Ba2MgN6C6O6 (R-3); HSE06; lowest Γ-point phonon frequency excluding acoustic modes (imaginary reported as negative) 79.94 1/cm
chalcopyrite MgSiP2; r²SCAN; lowest Γ-point phonon frequency excluding acoustic modes (imaginary reported as negative) 132.5 1/cm; lattice thermal conductivity at 300 K, averaged over x, y and z 26.29 W/m-K; 300 K lattice thermal conductivity (LTC) transverse to the c axis 26.41 W/m-K; κL along the c axis at 300 K 26.04 W/m-K; isotopically pure lattice thermal conductivity κ_pure at 300 K, averaged over x, y and z 26.90 W/m-K
CdLuNO (Pmma, orthorhombic), constrained to the MgLuNO lattice; PBEsol; lowest Γ-point phonon frequency excluding acoustic modes (imaginary reported as negative) 25.45 1/cm
Mn2PtPd (P4/mmm, tetragonal); SevenNet-0 (machine-learned potential) (remark: not the ground state); lowest Γ-point phonon frequency excluding acoustic modes (imaginary reported as negative) 57.59 1/cm
stannite Cu2HgSnSe4, [001]–[110] shear strain: +4.5%; PBEsol; lowest Γ-point phonon frequency excluding acoustic modes (imaginary reported as negative) 35.74 1/cm
LaZr2Ir2 (I4/mmm), at 1 GPa; HSE06; lowest Γ-point phonon frequency excluding acoustic modes (imaginary reported as negative) 75.81 1/cm
C4H10Se (P2_1, monoclinic), at 4 GPa; PET-OMAD-S+D3(BJ) (machine-learned potential); lowest Γ-point phonon frequency excluding acoustic modes (imaginary reported as negative) 67.40 1/cm
VFe2Ni (R-3m); PBEsol; lowest Γ-point phonon frequency excluding acoustic modes (imaginary reported as negative) 21.33 1/cm
CsBrI2 (R-3m, rhombohedral); PBEsol; lowest Γ-point phonon frequency excluding acoustic modes (imaginary reported as negative) 43.79 1/cm; average ε∞ 4.707; directionally averaged long-wavelength refractive index 2.170
HfSn3SSe7 (P3m1, trigonal), +1.2% (0001) biaxial strain; r2SCAN+D3(BJ); lowest Γ-point phonon frequency excluding acoustic modes (imaginary reported as negative) 14.76 1/cm
Al2BAs3 (Imm2, orthorhombic), [001]–[100] shear strain: +2.25%; PBEsol; lowest Γ-point phonon frequency excluding acoustic modes (imaginary reported as negative) 88.48 1/cm
tetragonal AgGaS2, -4.5% (001) biaxial strain; r²SCAN; lowest Γ-point phonon frequency excluding acoustic modes (imaginary reported as negative) 32.00 1/cm; average ε∞ 6.443; directionally averaged long-wavelength refractive index 2.538; vs measured: unstrained AgGaS2 (chalcopyrite, I-42d): electronic permittivity 5.7, refractive index 2.32
ordered TiVGe0.5Si0.5 (P4mm, tetragonal); PBEsol; lowest Γ-point phonon frequency excluding acoustic modes (imaginary reported as negative) 142.5 1/cm
Zr2As (I4/mmm, tetragonal), -2% axial strain in the [001] direction; PBEsol; lowest Γ-point phonon frequency excluding acoustic modes (imaginary reported as negative) 97.95 1/cm
CsCdP (P6_3/mmc, hexagonal); r²SCAN; lowest Γ-point phonon frequency excluding acoustic modes (imaginary reported as negative) 42.55 1/cm
ScBiO4 (P2/c, monoclinic); r²SCAN; lowest Γ-point phonon frequency excluding acoustic modes (imaginary reported as negative) 116.7 1/cm; average ε∞ 5.420; directionally averaged long-wavelength refractive index 2.328
WZ InP; MACE-MPA-0 (machine-learned potential); lowest Γ-point phonon frequency excluding acoustic modes (imaginary reported as negative) 59.35 1/cm
CsRb2MgBr5 (Immm, orthorhombic), -1.5% (100) biaxial strain; PBEsol; lowest Γ-point phonon frequency excluding acoustic modes (imaginary reported as negative) 34.74 1/cm; average ε∞ 2.928; directionally averaged long-wavelength refractive index 1.711
KIrS2 (P-3m1, trigonal); PBEsol; lowest Γ-point phonon frequency excluding acoustic modes (imaginary reported as negative) 98.26 1/cm; average ε∞ 8.827; directionally averaged long-wavelength refractive index 2.971
HRhS2 (Pmn2_1, orthorhombic), -1% (010) biaxial strain; PET-OMAD-S+D3(BJ) (machine-learned potential); lowest Γ-point phonon frequency excluding acoustic modes (imaginary reported as negative) 91.08 1/cm
Sc5AgS8 (F-43m); PBEsol; lowest Γ-point phonon frequency excluding acoustic modes (imaginary reported as negative) 81.32 1/cm
VFe4AlSi2 (R-3m, rhombohedral), -1.5% (10-10) biaxial strain; r²SCAN; lowest Γ-point phonon frequency excluding acoustic modes (imaginary reported as negative) 213.6 1/cm
InAl3P3Bi (P3m1, trigonal), at 1.5 GPa; PET-MAD-S 1.6 (machine-learned potential); lowest Γ-point phonon frequency excluding acoustic modes (imaginary reported as negative) 41.63 1/cm
ordered In0.5Al0.25Ga0.25As0.5Sb0.5 (Pm, monoclinic), constrained to the In2AlGaP2Sb2 lattice; PBEsol; lowest Γ-point phonon frequency excluding acoustic modes (imaginary reported as negative) 33.47 1/cm
AgIn4AlTe8 (P-42m, tetragonal); r²SCAN; lowest Γ-point phonon frequency excluding acoustic modes (imaginary reported as negative) 30.98 1/cm; lattice thermal conductivity at 300 K, averaged over x, y and z 1.994 W/m-K; 300 K lattice thermal conductivity (LTC) transverse to the c axis 2.338 W/m-K; κL along the c axis at 300 K 1.305 W/m-K; isotopically pure lattice thermal conductivity κ_pure at 300 K, averaged over x, y and z 2.008 W/m-K
ordered BiOCl0.5Br0.5, two-dimensional crystal, under an in-plane biaxial strain of -1%; PBEsol; lowest Γ-point phonon frequency excluding acoustic modes (imaginary reported as negative) 71.40 1/cm
La6Ti3O2 (I4/mmm, tetragonal); r²SCAN; lowest Γ-point phonon frequency excluding acoustic modes (imaginary reported as negative) 43.24 1/cm
Al2WMo (Fm-3m); PBEsol; lowest Γ-point phonon frequency excluding acoustic modes (imaginary reported as negative) 101.0 1/cm
ordered Al0.5In0.5SiS3 (Cm, monoclinic), -1.2% axial strain in the [100] direction; rVV10; lowest Γ-point phonon frequency excluding acoustic modes (imaginary reported as negative) 54.55 1/cm
YZrCu2 (Fm-3m, cubic); HISS (remark: doubtful); lowest Γ-point phonon frequency excluding acoustic modes (imaginary reported as negative) 94.14 1/cm
In4NPSb2 (R3m, rhombohedral); PET-MAD-S 1.6 (machine-learned potential); lowest Γ-point phonon frequency excluding acoustic modes (imaginary reported as negative) 25.13 1/cm
Zr2AuAl2 (P4/mbm, tetragonal); PBEsol; lowest Γ-point phonon frequency excluding acoustic modes (imaginary reported as negative) 51.44 1/cm; phonon-limited basal-plane resistivity at 300 K 102.4 μΩ·cm; ρc (phonon-limited, 300 K) 31.68 μΩ·cm; EPC constant λ 0.294; electronic mean free path at T = 300 K 6.347 nm